Simulation summary

Q: What does DFT-r2SCAN give for the (001) surface plane of Mn₃Pt (P4̄m2) (outermost layer Mn, subsurface Mn and, on the other side, outermost layer MnPt, subsurface Mn)?
A: The average surface energy is 1.91 J/m² and the mean direction-averaged surface stress (tensile positive) is 0.7 N/m.

Task: estimate the DFT-r2SCAN result for LuMn₂Ge₂ (I4/mmm).
Answer: Mn quadrupolar coupling constant C_Q (absolute value) 7.39 MHz, highest nuclear quadrupole resonance frequency of manganese 1.96 MHz, principal EFG component V_zz at the Ge site 5.86 ×10²¹ V/m², Ge-site field-gradient asymmetry parameter 0.11, Ge quadrupolar coupling constant C_Q (absolute value) 27.8 MHz and highest nuclear quadrupole resonance frequency of germanium 4.63 MHz

Q: What does DFT-r2SCAN give for h-zirconium ruthenium phosphide (P6̄2m) (+0.5% biaxial strain in the (11-20) plane)?
A: The a is 6.466 Å, the lattice parameter c is 3.825 Å, the calculated density is 8.070 g/cc, the average nearest-neighbor distance ⟨d_NN⟩ is 2.544 Å, the minimum distance from Ru to its nearest neighbors is 2.470 Å and the longest Ru bond length in the first coordination shell is 3.032 Å.
Experiment gives unstrained ZrRuP (Fe2P type, P-62m) a = 6.459, c = 3.778 Å (298 K).

Task: estimate the r2SCAN+rVV10 result for SrCaAsCl (R3m).
Answer: calculated minimum direct band gap 1.78 eV

Task: estimate the DFT-r2SCAN result for BaZnAl₂S₅ (P2₁).
Answer: calculated bandgap energy 2.9 eV

Q: What does r2SCAN+U give for MnOF (P4₁2₁2)?
A: The principal EFG component V_zz at the Mn site is 0.69 ×10²¹ V/m², the Mn-site field-gradient asymmetry parameter is 0.31, the Mn quadrupolar coupling constant C_Q (absolute value) is 5.50 MHz, the highest nuclear quadrupole resonance frequency of manganese is 1.62 MHz, the principal EFG component V_zz at the O site is -11.3 ×10²¹ V/m² and the O-site field-gradient asymmetry parameter is 0.12.

Task: estimate the r2SCAN+rVV10 result for SnNTe (P21/c).
Answer: b-axis electron effective mass 0.11 m₀, conduction-band effective mass along c 0.13 m₀ and conduction-band effective mass along the bc-plane normal 2.4 m₀

Task: estimate the r2SCAN+rVV10 result for RbUSeS (R3m).
Answer: λ at the reflectance dip 620 nm and reflectance at the dip minimum 10 %